barium tantalum rhodium oxide (BaTaRhO6) (space group P312, no. 149) by PBEsol (remark: other calculations of this phase find no net moment) -> magnetic moment 2.00 μB/formula unit
Cr-Pd-Ni compound CrPdNi4 (space group F-43m, no. 216) by r²SCAN+SOC (remark: not the ground state) -> total magnetic moment 6.28 μB per formula unit
B2SiTaW4 (space group I4/mcm, no. 140) by PBE -> net magnetic moment 0.00 μB/formula unit
LuMgRh4Sn2 (space group R-3m) by r²SCAN -> net moment 0.78 μB/formula unit
potassium lanthanum gold selenide (K2LaAu2Se2) (space group R-3m, no. 166) by r²SCAN -> net moment per formula unit 0.00 μB
calcium copper oxide (CaCu2O4) (space group I41/a, no. 88) by PBEsol -> total spin moment 0.00 μB/formula unit
Mn-Co-In compound Mn2CoIn (space group F-43m, no. 216) by PBEsol (remark: doubtful; another spin order may be lower) -> magnetic moment 1.95 μB/formula unit
Ag2BeSnS4 (space group I-4) by HSE06+D3 -> total spin moment 0.00 μB per formula unit